* AuKS (Cmcm, #63): PBEsol cell volume (12 atoms) 323.0 Å³, volume per atom 26.92 Å³
* NaSmP2S6 (P21/c): HSEsol cell volume (Z = 4) 862.8 Å³
* beta-FeSe (P4/nmm, #129): HSEsol cell volume (Z = 2) 87.80 Å³
* HfMgLa2 (P4/mmm, #123): r2SCAN cell volume (Z = 1) 119.0 Å³